Simulation summary

[DFT (PBEsol)] YAuOS (Cmme, orthorhombic): volume of the unit cell (16 atoms) = 273.7 Å³
[r2SCAN meta-GGA] Sr2RhZn (Pnma, orthorhombic): volume of the unit cell = 452.2 Å³, number of formula units Z = 4